At the LDA level, L12 Ag3In shows a cell volume of 68.15 Å³ and a number of atoms in the cell of 4. At the PBE+U level, monoclinic CrO12Rb2W3 (C2/m, No. 12) shows a cell volume of 550.4 Å³ and a number of atoms in the cell of 36. According to r2SCAN, orthorhombic Cu2In9Y3 (Immm, No. 71) has a cell volume of 646.2 Å³ and a number of formula units Z of 2. At the r2SCAN level, orthorhombic AlS5SnSr2 (Cmc21, No. 36) shows a cell volume (36 atoms) of 858.6 Å³ and a volume per atom of 23.85 Å³. At the EAM (force field) level, NiCu (Pmma) shows a cell volume (4 atoms) of 46.12 Å³. At the rVV10 level, monoclinic GaSbSeTe2 (Cm, No. 8) shows a cell volume (Z = 2) of 314.0 Å³ and a volume per atom of 31.40 Å³. At the r²SCAN+rVV10 level, tetragonal protactinium tetrachloride (PaCl4) (I41/amd, No. 141) shows a cell volume of 525.8 Å³ and a number of atoms in the cell of 20. At the r2SCAN level, hexagonal hafnium lead carbide (Hf2PbC) (P63/mmc, No. 194) shows a cell volume (Z = 2) of 143.4 Å³. According to MS1, cubic BiOSc3 (Pm-3m, No. 221) has a cell volume (Z = 1) of 92.15 Å³. At the vdW-DF-C09 level, tetragonal CdTi2 (I4/mmm, No. 139) shows a cell volume (6 atoms) of 106.0 Å³. At the SevenNet-l3i5 (machine-learned potential) level, Sc6Se5S (P-62m) shows a cell volume of 244.8 Å³, a number of atoms in the cell of 12 and a volume per atom of 20.40 Å³. According to PET-OMat-S (machine-learned potential), rock-salt magnesium sulfide has a cell volume of 142.7 Å³ and a number of formula units Z of 4.